Calculated properties

At the r²SCAN+rVV10 level, Ti$_5$Ir (Cmmm) shows a volume of the unit cell of 192.5 Å³ and a number of formula units Z of 2.

According to MACE-MPA-0 (machine-learned potential), CoIr2Ni3GeSi5 (Pmm2) has a unit cell volume (12 atoms) of 150.5 Å³ and a volume per atom of 12.55 Å³.

According to DFT-r2SCAN, SrCrN$_3$ (Cmcm) has a conventional cell volume (Z = 4) of 278.8 Å³ and a volume per atom of 13.94 Å³.

At the DFT-PBEsol level, MgZn$_2$P$_2$ (P-3m1) shows a conventional cell volume (5 atoms) of 84.89 Å³.

According to PET-OMAD-S (machine-learned potential), Hf3TiN4 (Pmm2) has a unit cell volume (8 atoms) of 87.11 Å³ and a volume per atom of 10.89 Å³.

At the PET-OMAD-S (machine-learned potential) level, SiC (P3m1) shows a cell volume V (Z = 5) of 103.5 Å³.

According to PET-OMat-S (machine-learned potential), Co$_4$InAl$_3$ (Pmmm) has a conventional cell volume of 100.6 Å³ and a number of formula units Z of 1.

According to vdW-DF-cx, C8H12O4 (P-1) has a unit-cell volume of 194.6 Å³ and a number of formula units Z of 1.